Simulation summary

Q: What does r²SCAN + SOC give for mobile electrons in Ge2OF5 [C2/m]?
A: The thermopower S with 1e+18 carriers/cm³ at 900 K is -568 μV K⁻¹, the thermopower S with 1e+19 carriers/cm³ at 900 K is -371 μV K⁻¹, the thermopower S with 1e+20 carriers/cm³ at 900 K is -184 μV K⁻¹ and the thermopower S with 1e+21 carriers/cm³ at 900 K is -52 μV K⁻¹.

Q: What does r2SCAN meta-GGA give for Zr2P [Cmmm]?
A: The N(E_F) is 0.67 per eV per atom.